Simulation summary

Au<sub>2</sub>O(SeO<sub>3</sub>)<sub>2</sub> [#32] (300 K) was studied in r2SCAN+rVV10, where its median speed (heat carriers along the best direction) equals 1.7 km/s and its median lifetime (heat carriers along the best direction) equals 15 ps.